First-principles data

N1 Sb1 Sr2 Zn1 (#11), CB electrons; HSE06 with spin–orbit coupling; Seebeck coefficient S at T = 900 K and doping concentration 1e+18 cm⁻³ -500 μV/K; Seebeck coefficient S at T = 900 K and doping concentration 1e+19 cm⁻³ -510 μV/K; Seebeck coefficient S at T = 900 K and doping concentration 1e+20 cm⁻³ -315 μV/K; Seebeck coefficient S at T = 900 K and doping concentration 1e+21 cm⁻³ -129 μV/K
strontium carbide (Sr$_2$C$_3$) (#43), valence-band holes; HSE06 with spin–orbit coupling; Seebeck coefficient S at T = 900 K and doping concentration 1e+18 cm⁻³ 720 μV/K; Seebeck coefficient S at T = 900 K and doping concentration 1e+19 cm⁻³ 522 μV/K; Seebeck coefficient S at T = 900 K and doping concentration 1e+20 cm⁻³ 325 μV/K; Seebeck coefficient S at T = 900 K and doping concentration 1e+21 cm⁻³ 144 μV/K